Calculated properties

CaSnC4N4S4 [C2] by PET-OMAD-S (machine-learned potential) → bulk modulus 29 GPa
CrLiO₆Te₂ [P2₁, no. 4] by r2SCAN+U → bulk modulus 54 GPa
BBiNi₂O₁₀P₂ [P2₁/m, no. 11] by r2SCAN+U → bulk modulus 121 GPa
NiCuAl2 [P4/mmm] by HSE → bulk modulus 148 GPa
CsN₂Nb [Fd-3m, no. 227] by r²SCAN → bulk modulus 104 GPa
HfS₂Sn [R-3m, no. 166] by r²SCAN → bulk modulus 55 GPa
YZn₄Zr [Pmmm, no. 47] by r²SCAN → bulk modulus 92 GPa
Au₄Sb₂Sr₃ [C2/m, no. 12] by r2SCAN+rVV10 → bulk modulus 59 GPa
Pd₂YZn₃ [P6/mmm, no. 191] by r²SCAN → bulk modulus 118 GPa
CoMoO₃(SeO₃)·H₂O [P-1, no. 2] by r2SCAN+U → bulk modulus 60 GPa
Ac2NiPdIn [Amm2] by r²SCAN → bulk modulus 61 GPa
LiVP2O7 [P21] by r2SCAN+U → bulk modulus 70 GPa
As₇Cs₆RbS₁₅Si [P1, no. 1] by r²SCAN → bulk modulus 10 GPa
AgBrCl₃RbTl₂ [Pm, no. 6] by PET-OMAD-S (machine-learned potential) → bulk modulus 14 GPa
GaPdSr₂ [R3m, no. 160] by r2SCAN+rVV10 → bulk modulus 23 GPa
BeCdSe₂ [Pmc2₁, no. 26] by PET-OMAD-S (machine-learned potential) → bulk modulus 61 GPa
O₁₀Se₂Zn₂ [P2₁/c, no. 14] by r²SCAN → bulk modulus 22 GPa
Y3In5S12 [P21/m] by r2SCAN+rVV10 → bulk modulus 68 GPa
Mo₄TaW₃ [Pmmm, no. 47] by PET-OMat-S (machine-learned potential) → bulk modulus 263 GPa
Sc4RhGa12 [Im-3m] by r²SCAN → bulk modulus 97 GPa
Al₈Hf₃Zr [P3m1, no. 156] by r²SCAN → bulk modulus 127 GPa
KNa2P [Pmmn] by PET-OMat-S (machine-learned potential) → bulk modulus 16 GPa
Al₄BrClI₂S₄ [P1, no. 1] by rVV10 → bulk modulus 17 GPa
Au₃Pd₄Ti₂ [C2/m, no. 12] by r²SCAN → bulk modulus 182 GPa
AgCa₂Zn₁₆ [R3m, no. 160] by r²SCAN → bulk modulus 81 GPa
CuCoTeO6 [Pc] by r2SCAN+U → bulk modulus 200 GPa
HgPPd₅ [P4/mmm, no. 123] by r²SCAN → bulk modulus 164 GPa
CaNbSbO6 [P-31c] by r²SCAN → bulk modulus 107 GPa
As₂Mg₂Zn [P3m1, no. 156] by r2SCAN+rVV10 → bulk modulus 65 GPa
FeMnV₄ [C2/m, no. 12] by r²SCAN → bulk modulus 103 GPa
MgPdPtSn [F-43m, no. 216] by r²SCAN → bulk modulus 140 GPa
HfNiPtZn [F-43m, no. 216] by GGA-PBEsol → bulk modulus 184 GPa